Calculated properties

Crystal, Theory, Remark, Result
"a-ZrO2-TiO2 (33 mol% TiO2, balance ZrO2)", r²SCAN+rVV10, a learned potential made the glass, harmonic heat capacity at 500 K 0.610 J/g·K; harmonic heat capacity at 600 K 0.631 J/g·K
"a-Na2O-SiO2-Al2O3 (25.4 mol% Na2O and 23.9 mol% Al2O3, balance SiO2)", r²SCAN+rVV10, a learned potential made the glass, harmonic heat capacity at 500 K 1.02 J/g·K; harmonic heat capacity at 600 K 1.08 J/g·K
a-Te45Se35Si15Ge5, r²SCAN+rVV10, a learned potential made the glass; the alloy has partly unmixed, harmonic heat capacity at 100 K 0.188 J/g·K; harmonic heat capacity at 150 K 0.218 J/g·K; harmonic heat capacity at 200 K 0.235 J/g·K; harmonic heat capacity at 250 K 0.245 J/g·K; harmonic heat capacity at room temperature 0.251 J/g·K; harmonic heat capacity at 400 K 0.258 J/g·K
amorphous As17Ge14Se57Te12, r²SCAN+rVV10, a learned potential made the glass, harmonic heat capacity at 100 K 0.210 J/g·K; harmonic heat capacity at 150 K 0.249 J/g·K; harmonic heat capacity at 200 K 0.269 J/g·K; harmonic heat capacity at 250 K 0.279 J/g·K; harmonic heat capacity at room temperature 0.285 J/g·K; harmonic heat capacity at 400 K 0.291 J/g·K
W56Cu39P5 metallic glass, r²SCAN, a learned potential made the glass; some cells are partly ordered, harmonic heat capacity at 100 K 0.129 J/g·K; harmonic heat capacity at 150 K 0.158 J/g·K; harmonic heat capacity at 200 K 0.171 J/g·K; harmonic heat capacity at 250 K 0.178 J/g·K; harmonic heat capacity at room temperature 0.182 J/g·K; harmonic heat capacity at 400 K 0.187 J/g·K
"a-Al2O3-B2O3-SiO2-SrO (26.4 mol% SiO2, 20.7 mol% B2O3 and 8.3 mol% SrO, balance Al2O3)", r²SCAN+rVV10, a learned potential made the glass, harmonic heat capacity at 500 K 0.988 J/g·K; harmonic heat capacity at 600 K 1.05 J/g·K
a-Si0.57B0.31Al0.12O1.41N0.25, r²SCAN+rVV10, a learned potential made the glass, harmonic heat capacity at 500 K 1.04 J/g·K; harmonic heat capacity at 600 K 1.11 J/g·K
amorphous Ga2O3/ZrO2-doped HfO2 (15.6 mol% Ga2O3 and 6.9 mol% ZrO2), r²SCAN+rVV10, a learned potential made the glass, harmonic heat capacity at 500 K 0.367 J/g·K; harmonic heat capacity at 600 K 0.379 J/g·K